Compound; Symmetry; Case; Functional; Result
Ni3RuSc2; P6_3/mmc, no. 194; Ru-99 Moessbauer spectrometry; r2SCAN meta-GGA; "ruthenium isomer shift referenced to metallic ruthenium 0.13 mm/s; Ru Mössbauer quadrupole coupling constant e²qQ -0.17 mm/s; main component Vzz of the EFG tensor at Ru -2.23 ×10²¹ V/m²; EFG asymmetry (Ru) 0.00"
AlF6KZn; Pnma, no. 62; -; r2SCAN meta-GGA; "electron effective mass for density of states calculations 0.58 m₀; effective density of states in the conduction band at 300 K 1.1e+19 cm^-3; energy separation to the next conduction band 1.17 eV; effective mass of holes 5.2 m₀; valence-band density-of-states effective mass 12 m₀; Nv at 300 K 1e+21 cm^-3"
LiHC2O2; P-1; -; r2SCAN meta-GGA; "frequency of the strongest IR mode 1585 cm^-1; highest infrared intensity among the vibrational modes 848 km/mol; total integrated IR intensity 2453 km/mol; maximum polar LO phonon wavenumber 3177 cm^-1"
Hf2N3Y; P6_3/mmc, no. 194; -; r2SCAN meta-GGA; ΔEf -1.84 eV/atom
MoO6Zn3; R3, no. 146; -; HSE06+BSE; "Eb (lowest direct exciton) 0.388 eV; energy of the first bright exciton 2.851 eV; RI at 589 nm (incl. excitons) 2.488"
Br6CuInRb; P1, no. 1; -; r²SCAN+U+rVV10; net magnetization 0.00 μ_B/atom
Hf4In3Ti2; C2/m, no. 12; -; r2SCAN meta-GGA; "5d-projected electron count per Hf site in the occupied bands 3.1; Hf 5d-band center vs. EF (occupied states) -1.57 eV; 3d-projected electron count per Ti site in the occupied bands 2.8; Ti 3d-band center vs. EF (occupied states) -1.12 eV; 5s-projected electron count per In site in the occupied bands 1.1; In 5s-band center vs. EF (occupied states) -6.20 eV"
Br7K3Pu; Cm, no. 8; -; r²SCAN+rVV10; average electron effective mass 20.00 m₀
NiAl2O4; Cm; -; r²SCAN+U; "mean Bader charge on nickel atoms 1.30 e; mean Bader charge on aluminum atoms 2.58 e; mean Bader charge on oxygen atoms -1.62 e"
B4O8Pu; C2/c, no. 15; -; r2SCAN meta-GGA; "Nv at 300 K 6.6e+20 cm^-3; spacing between the uppermost valence band and the next one of like spin 0.02 eV; absolute energy difference between the majority- and minority-spin VBMs 0.29 eV"
NbSiV; Pnma, no. 62; -; r2SCAN meta-GGA; average imaginary part of the interband relative permittivity (800–2500 nm) 42
CrF6V; R-3, no. 148; -; r²SCAN+U; ΔEf -3.12 eV/atom